Crystal	Space group	Method	Powder SHG coefficient [pm/V]	Largest nonlinear optical coefficient d with fundamental and second harmonic polarised in the same direction [pm/V]	Miller's ratio [pm/V]
BaCu2GeSeS3	P1	r2SCAN meta-GGA	33.0	60.3	0.239
zinc beryllium selenide ZnBeSe2	Pmn2_1	r2SCAN meta-GGA	9.01	13.0	0.073
silver niobium oxide Ag2Nb4O11	Cc	r2SCAN meta-GGA	9.49	19.7	0.072
magnesium metastannate	R3c	r2SCAN meta-GGA	1.99	3.71	0.096
Ba4BiPO	I4mm	r2SCAN meta-GGA	18.3	38.8	0.053